DFT results

When orthorhombic CdYRbS3 (space group Cmcm) is calculated with r2SCAN+rVV10, the magnetic moment is 0.00 μB/formula unit. We ran r2SCAN on FeIr4Rh3 (space group C2/m) (remark: other calculations of this phase find no net moment) and found that its magnetic moment is 3.91 μB/formula unit. We ran r2SCAN on tetragonal Be2Ir2Y (space group I4/mmm) and found that its magnetic moment is 0.00 μB/formula unit. When A15 IrCr3 is calculated with LDA, the magnetic moment is 0.00 μB/formula unit. When orthorhombic TaLi3O4 (space group Pnma) is calculated with HSE06, the magnetic moment is 0.00 μB/formula unit. We ran r2SCAN on In9B (space group P21/m) and found that its magnetic moment is 0.00 μB/formula unit. We ran r2SCAN on LuY2PtC (space group C2/m) (remark: the magnetic order is undecided) and found that its magnetic moment is 0.00 μB/formula unit. We ran PBEsol on rhombohedral MoTa2TiO6 (space group R3) (remark: another spin order may be lower) and found that its magnetic moment is 1.81 μB/formula unit. We ran HSE06 on ZnBe2N2 (space group I4/mmm) and found that its magnetic moment is 0.00 μB/formula unit. When epsilon1-Cu3Ge (space group Pmmn) is calculated with r2SCAN, the magnetic moment is 0.00 μB/formula unit. When monoclinic Ru2SrBaTe2O12 (space group C2) is calculated with PBEsol (remark: another spin order may be lower), the magnetic moment is 4.00 μB/formula unit. We ran PBE on rhombohedral Rh4Y4Eu3Te5 (space group R-3m) and found that its magnetic moment is 6.97 μB/formula unit. When Bi16Mg7PdO48 (space group Fmmm) is calculated with r2SCANh, the magnetic moment is 0.00 μB/formula unit. We ran optB88-vdW on monoclinic CuSr2P2O8 (space group C2/m) (remark: not the ground state) and found that its magnetic moment is 0.20 μB/formula unit. We ran r2SCAN on cubic Na2KN (space group Fm-3m) and found that its magnetic moment is 0.00 μB/formula unit. When SrPd4P2 (space group P42/mnm) is calculated with r2SCAN, the magnetic moment is 0.00 μB/formula unit.